[PBEsol+DMFT] Ir8PdPt in P4/m, No. 83: electronic specific heat coefficient = 28.08 mJ/(mol K²)
[PBEsol+DMFT] TaMoFe4 in P-3m1, No. 164: electronic specific heat coefficient = 34.074 mJ/(mol K²)
[PBEsol+DMFT] RhAu3 in Pm-3m, No. 221: electronic specific heat coefficient = 9.524 mJ/(mol K²)
[PBEsol+DMFT] cubic Laves phase NbCo2: electronic specific heat coefficient = 13.896 mJ/(mol K²) [experiment: Sommerfeld coefficient = 18.9 mJ/(mol K²) (MgCu2 type)]
[PBEsol+DMFT] Fe3Sn in P63/mmc, No. 194, +1% uniaxial strain along [1-100], other dimensions held: electronic specific heat coefficient = 150.40 mJ/(mol K²)
[PBEsol+DMFT] PdCoNi4 in Pmmm, No. 47: electronic specific heat coefficient = 135.24 mJ/(mol K²)
[PBEsol+DMFT] RuZn2Ga in P63/mmc, No. 194: electronic specific heat coefficient = 3.524 mJ/(mol K²)
[PBEsol+DMFT] VIr2Zn in P4/mmm: electronic specific heat coefficient = 9.544 mJ/(mol K²)
[PBEsol+DMFT] TiVO3 in P21/m: electronic specific heat coefficient = 12.275 mJ/(mol K²)
[PBEsol+DMFT] V3S5Se in P3m1: electronic specific heat coefficient = 36.531 mJ/(mol K²)
[PBEsol+DMFT] CoPd2PtTe6 in R-3, at 2 GPa: electronic specific heat coefficient = 11.81 mJ/(mol K²)
[PBEsol+DMFT] Heusler HfPd2Al: electronic specific heat coefficient = 5.240 mJ/(mol K²)